Calculated properties

tantalum ditelluride (TaTe2) (space group P-6m2) by r2SCAN+rVV10 => energy above the hull (EAH) 24 meV/atom, electronic DOS g(EF) 0.47 per eV per atom, unrenormalized Sommerfeld coefficient γ0 3.33 mJ/(mol K²), mass per unit volume 8.75 g/cm³, spin-orbit-corrected formation energy per atom -0.399 eV/atom [lab value: TaTe2 (monoclinic, C2/m): density = 9.16 g/cm³]
LaNiIn (space group C2/m) by r²SCAN => energy above the hull (EAH) 0.0 meV/atom, cohesive energy 4.20 eV/atom, electronic DOS g(EF) 0.53 per eV per atom, unrenormalized Sommerfeld coefficient γ0 3.72 mJ/(mol K²), mass per unit volume 7.57 g/cm³
CsIrCl6 (space group R-3m) by r2SCAN+rVV10 => energy above the hull (EAH) 41 meV/atom, cohesive energy 3.09 eV/atom, electronic DOS g(EF) 0.51 per eV per atom, unrenormalized Sommerfeld coefficient γ0 9.68 mJ/(mol K²), mass per unit volume 3.88 g/cm³, spin-orbit-corrected formation energy per atom -1.085 eV/atom
Be2CuPt3 (space group P4/mmm) by r²SCAN => energy above the hull (EAH) 0.0 meV/atom, cohesive energy 5.37 eV/atom, electronic DOS g(EF) 0.25 per eV per atom, unrenormalized Sommerfeld coefficient γ0 3.54 mJ/(mol K²), mass per unit volume 15.33 g/cm³, spin-orbit-corrected formation energy per atom -0.591 eV/atom
U3Si2C2 (space group I4/mmm) by r²SCAN => energy above the hull (EAH) 0.0 meV/atom, cohesive energy 6.25 eV/atom, electronic DOS g(EF) 0.55 per eV per atom, unrenormalized Sommerfeld coefficient γ0 9.10 mJ/(mol K²), mass per unit volume 11.07 g/cm³, spin-orbit-corrected formation energy per atom -0.426 eV/atom
C2SeTi4 (space group Cmcm) by r²SCAN => energy above the hull (EAH) 50 meV/atom, cohesive energy 6.20 eV/atom, electronic DOS g(EF) 0.59 per eV per atom, unrenormalized Sommerfeld coefficient γ0 9.80 mJ/(mol K²), mass per unit volume 5.41 g/cm³
HfPdSn (space group P63mc) by r²SCAN => energy above the hull (EAH) 100 meV/atom, cohesive energy 5.25 eV/atom, electronic DOS g(EF) 0.19 per eV per atom, unrenormalized Sommerfeld coefficient γ0 1.35 mJ/(mol K²), mass per unit volume 11.19 g/cm³, spin-orbit-corrected formation energy per atom -0.671 eV/atom
Y2Mn3RuGe4 (space group P-4m2) by r²SCAN => energy above the hull (EAH) 0.0 meV/atom, cohesive energy 4.61 eV/atom, electronic DOS g(EF) 0.31 per eV per atom, unrenormalized Sommerfeld coefficient γ0 7.2 mJ/(mol K²), mass per unit volume 6.88 g/cm³
Pt3Sr7 (space group Pnma) by r²SCAN => energy above the hull (EAH) 0.0 meV/atom, cohesive energy 3.62 eV/atom, electronic DOS g(EF) 0.48 per eV per atom, unrenormalized Sommerfeld coefficient γ0 11.2 mJ/(mol K²), mass per unit volume 5.71 g/cm³, spin-orbit-corrected formation energy per atom -0.626 eV/atom
BaScSe2 (space group R-3m) by r2SCAN+rVV10 => energy above the hull (EAH) 83 meV/atom, cohesive energy 5.01 eV/atom, electronic DOS g(EF) 0.50 per eV per atom, unrenormalized Sommerfeld coefficient γ0 4.68 mJ/(mol K²), mass per unit volume 5.35 g/cm³
Ti5Ir4Pt (space group P4/mmm) by r²SCAN => energy above the hull (EAH) 27 meV/atom, cohesive energy 6.70 eV/atom, electronic DOS g(EF) 0.82 per eV per atom, unrenormalized Sommerfeld coefficient γ0 19.3 mJ/(mol K²), mass per unit volume 13.31 g/cm³, spin-orbit-corrected formation energy per atom -0.932 eV/atom
GaIr2Sc (space group Fm-3m) by r²SCAN => energy above the hull (EAH) 0.0 meV/atom, cohesive energy 6.15 eV/atom, electronic DOS g(EF) 0.08 per eV per atom, unrenormalized Sommerfeld coefficient γ0 0.80 mJ/(mol K²), mass per unit volume 13.82 g/cm³, spin-orbit-corrected formation energy per atom -0.845 eV/atom